DFT results

crystal	space group	system	theory	result
thorium ditelluride	Pnma, No. 62	-	hybrid DFT (HSE06)	calculated E$_{g}$^dir 0.50 eV
AgGaSe$_{1.25}$S$_{0.75}$	I$\bar{4}$2d, No. 122	random alloy	hybrid DFT (HSE06)	calculated E$_{g}$ (with SOC) 1.64 eV; calculated bowing parameter b of the energy gap 0.20 eV
LiNb$_{8}$O$_{10}$	Pmm2, No. 25	-	hybrid DFT (HSE06)	calculated VBM–CBM gap 0.0 eV
Tl$_{3}$Mn$_{3}$VS$_{8}$	R$\bar{3}$m, No. 166	-	DFT (r2SCAN)	ΔH$_{f}$ -0.8 eV/atom